r2SCAN predicts that Dy2Tl (space group Pmmn) has an elastic constant (C44) of 32.4 GPa, an elastic constant (C55) of 16.7 GPa and an elastic constant (C66) of 37.7 GPa.

r2SCAN predicts that Ca₂BeSi₂O₇ (space group P-42₁m) has an energy above hull of 0.0 meV/atom, a cohesive energy of 6.34 eV/atom and a density of 3.12 g/cm³. Measurements on it find a density of 3.03 g/cm³ (gugiaite).

r2SCAN predicts that Cd₂Mg₂SeTe₃ (space group P3m1) has an energy of formation of -0.87 eV/atom.

HSE06+BSE predicts that BaMg₂PNO₈ (space group P3) has a binding energy of the lowest direct exciton of 1.149 eV and a refractive index at 589 nm with excitons of 1.665.

r²SCAN+rVV10 gives C₃₀H₁₆N₄ (space group P-1) a nearest neighbours (C–H) of 1.08 Å, a nearest neighbours (C–N) of 1.16 Å and a nearest neighbours (C–C) of 1.35 Å.

r2SCAN predicts that ScRh₆Ir (space group Fm-3m) has a states at the Fermi level of 0.78 per eV per atom.

r²SCAN+rVV10 predicts that Ba₂YSe₃ (space group P-3m1) has an electrons per atom (filled shells, Ba 5p) of 6.0, a band centre from the Fermi level (filled shells, Ba 5p) of -14.36 eV, an electrons per atom (filled shells, Y 4d) of 2.0, an electrons per atom (filled shells, Se 4p) of 5.1 and a band centre from the Fermi level (filled shells, Se 4p) of -4.01 eV.

PBEsol gives Ni₂CoAgIn₂ (space group Amm2) a volume of 16.8 Å³/atom.

r²SCAN+rVV10 predicts that SiAlBON glass (27.3 at.% Si, 7.6 at.% Al, 7.1 at.% B, 20.9 at.% O and 37.1 at.% N) (remark: a learned potential made the glass) has a harmonic heat capacity (500 K) of 1.00 J/(g K) and a harmonic heat capacity (600 K) of 1.08 J/(g K).

r2SCAN gives BaAg2Hg2O4 (space group P4/nbm) an electron Frohlich coupling of 1.07, an electron polaron binding of 32 meV, an electron polaron mass of 0.40 m_e, a hole Frohlich coupling of 2.33, a hole polaron binding of 72 meV and a hole polaron mass of 2.4 m_e.

r²SCAN+rVV10 with HSE06 band edges predicts that Sb at the Te position (Sb_{Te}) in Te₂SO₇ (space group Pmn2₁) (remark: The perfect crystal gains by a distortion that a defect or a carrier set off in another calculation, so it is probably unstable at 0 K, and these numbers are for the undistorted form) has a transition level above valence band (+1/-1) of 1.76 eV and a transition level below conduction band (+1/-1) of 2.69 eV.

HSE06 gives Ni on Te's site in amorphous TeO2 (mean over sites) (remark: this method missed its lab check; a learned potential made the glass) a vertical level above valence band (charge +1 to 0) of 1.92 eV, a vertical level below conduction band (charge +1 to 0) of 2.00 eV, a vertical level above valence band (charge -1 to -2) of 2.04 eV and a vertical level below conduction band (charge -1 to -2) of 1.88 eV.